Within r2SCAN, CuHfGe2 (P4/nmm, tetragonal) is found to have a cell volume of 129.0 Å³ and a number of atoms in the cell of 8.
HfIrPtNi (Pmmm) was studied in rMS-RPBEl, where its unit cell volume equals 58.42 Å³, its number of formula units Z equals 1 and its volume per atom equals 14.61 Å³.
Within PBE, NbSi6C7 (R3m, rhombohedral) is found to have a unit cell volume (hexagonal axes) of 463.8 Å³, a number of formula units Z of 3 and a volume per atom of 11.04 Å³.
IrCoSi2 (P21) was studied in MACE-MPA-0+D3(BJ) (machine-learned potential), where its cell volume V (Z = 2) equals 94.35 Å³ and its volume per atom equals 11.79 Å³.
Ga7Hf (Fm-3m, cubic) was studied in r2SCAN, where its conventional cell volume equals 555.8 Å³ and its number of formula units Z equals 4.
Within GFN1-xTB (tight binding), In3P2As (I-4m2) is found to have a conventional cell volume of 324.6 Å³ and a number of atoms in the cell of 12.
Within PET-OMat-S (machine-learned potential), Al12Mo (Im-3, cubic) is found to have a volume of the unit cell of 438.0 Å³ and a number of atoms in the cell of 26.
aluminum potassium sulfate (KAl(SO4)2) (R-3, rhombohedral) was studied in HSE06, where its unit cell volume (hexagonal axes) equals 478.4 Å³ and its number of formula units Z equals 3.
Within r2SCAN, ZrHfC (Imma, orthorhombic) is found to have a conventional cell volume (24 atoms) of 406.8 Å³.
trigonal GST-147 was studied in vdW-DF-cx, where its cell volume V (12 atoms) equals 369.6 Å³.
LuRh4B4 (I41/acd) was studied in r2SCAN, where its conventional cell volume equals 824.4 Å³ and its number of atoms in the cell equals 72.
Within r2SCAN, VRuCoPt (Pmmm) is found to have a volume of the unit cell (4 atoms) of 51.36 Å³.
Within PET-OMAD-S+D3(BJ) (machine-learned potential), LaBr2I (R-3m) is found to have a unit cell volume (hexagonal axes) of 756.3 Å³, a number of formula units Z of 6 and a volume per atom of 31.51 Å³.
Within MACE-MPA-0 (machine-learned potential), Pb6CdSe2Te5 (R3m, rhombohedral) is found to have a unit cell volume (hexagonal axes) of 1825 Å³ and a number of atoms in the cell of 42.
MoCl6 (P-31m, trigonal) was studied in rVV10, where its cell volume V equals 171.9 Å³ and its number of formula units Z equals 1.
AlGa7P4Sb4 (R3m, rhombohedral) was studied in PBEsol, where its conventional cell volume (hexagonal axes) equals 1165 Å³ and its number of atoms in the cell equals 48.